Computed values

DFT-HSE06 run on monoclinic Al2GaN4Y [C2/m] (remark: doubtful) finished: mh* (harmonic average over directions) = 0.479 m_0
DFT-PBEsol run on orthorhombic Ga2In2LuN5 [Imm2] finished: mh* (harmonic average over directions) = 0.647 m_0, G_VRH = 55.14 GPa, aggregate Young's modulus Y (VRH) = 147.3 GPa, Voigt-Reuss-Hill Poisson ratio ν_VRH = 0.336, longitudinal wave speed cL in a polycrystal = 5.518 km s⁻¹
DFT-r2SCAN run on trigonal AlGeTe3 [P-31m] finished: mh* (harmonic average over directions) = 0.324 m_0
DFT-PBEsol run on triclinic Al4S2SeTe3 [P1] (remark: doubtful) finished: mh* (harmonic average over directions) = 0.545 m_0
TASK run on trigonal AlFeH6Na [P312], -1.5% (0001) biaxial strain (remark: doubtful) finished: mh* (harmonic average over directions) = 6.898 m_0
DFT-PBEsol run on triclinic Ag4GeS6Ti [P1] (remark: doubtful) finished: mh* (harmonic average over directions) = 0.925 m_0
DFT-PBEsol run on trigonal Cd2HgTe6Zn3 [P3m1] finished: mh* (harmonic average over directions) = 0.122 m_0, G_VRH = 17.69 GPa, aggregate Young's modulus Y (VRH) = 46.93 GPa, elastic stiffness constant C11 = 71.03 GPa, elastic stiffness constant C12 = 31.66 GPa
DFT-PBEsol run on trigonal S3SeTe4Zn8 [P3m1] (remark: doubtful: the gap is so narrow that the bands may be inverted) finished: mh* (harmonic average over directions) = 0.218 m_0
DFT-PBEsol run on Ba3SrFe2O9 [P-3m1] (remark: doubtful) finished: mh* (harmonic average over directions) = 2.025 m_0
DFT-HSE06 run on double perovskite GeLa2MgO6, -3% equibiaxial strain in (0001), other strain components zero (remark: doubtful) finished: mh* (harmonic average over directions) = 1.632 m_0
r2SCAN+rVV10 run on tetragonal KLiMoSe4 [I-4] (remark: doubtful) finished: mh* (harmonic average over directions) = 3.244 m_0
r2SCAN+D3(BJ) run on hexagonal Ga4SSe3 [P63mc], uniaxial [1-100] strain of +2.4% finished: mh* (harmonic average over directions) = 0.338 m_0, E_strained − E_unstrained = 3.989 meV per atom, longitudinal stress in uniaxial tension (+) or compression (−) = 2.317 GPa